HSE06+D3 gives monoclinic Hf3Se4Te2 in C2/m a cell volume of 495.2 Å³ and a number of formula units Z of 2.
r2SCAN+rVV10 predicts that monoclinic Ga4SnS7 in Pc has a cell volume V of 549.6 Å³ and a number of formula units Z of 2.
r2SCAN gives Sr4Pd8Bi3Sb in Fmm2 a volume of the unit cell (64 atoms) of 1561 Å³ and a volume per atom of 24.40 Å³.
PBE gives cubic K2SeBr6 in Fm-3m a cell volume (Z = 4) of 1221 Å³.
PBEsol gives orthorhombic Tb2Mn3CoSi4 in C222 a unit cell volume (20 atoms) of 296.1 Å³ and a volume per atom of 14.81 Å³.
rVV10 predicts that WHfS4 in P-6m2 has a unit cell volume (6 atoms) of 122.6 Å³.
r2SCAN gives Ru3AlNi2 in P3m1 a unit cell volume of 75.99 Å³ and a number of atoms in the cell of 6.
r2SCAN+rVV10 predicts that PbSn2O6 in P42/mnm has a cell volume (Z = 2) of 227.0 Å³.
HSE06 gives tetragonal Pt2AuZn3 in P4/mmm a unit cell volume of 89.29 Å³ and a number of formula units Z of 1.
rev-vdW-DF2 predicts that cubic GeTe in F-43m has a conventional cell volume (Z = 4) of 312.9 Å³.
PBEsol predicts that trigonal CdPb2SeTe2 in P3m1 has a volume of the unit cell (6 atoms) of 234.0 Å³ and a volume per atom of 38.99 Å³.
PBE+D3(BJ) gives hexagonal AlBN2 in P-6m2 a volume of the unit cell of 48.64 Å³, a number of formula units Z of 1 and a volume per atom of 12.16 Å³.
HSE06 predicts that tetragonal NaBF4 in I-42m has a unit cell volume of 146.2 Å³, a number of atoms in the cell of 12 and a volume per atom of 12.18 Å³.
PBEsol predicts that hexagonal CaSb in P6_3/mmc has a volume of the unit cell of 125.9 Å³ and a number of atoms in the cell of 4.
r2SCAN+rVV10 predicts that RbHgBi in P63/mmc has a conventional cell volume (6 atoms) of 230.2 Å³.
LDA predicts that tetragonal Hf2WN3 in I4/mmm has a conventional cell volume (Z = 2) of 128.4 Å³.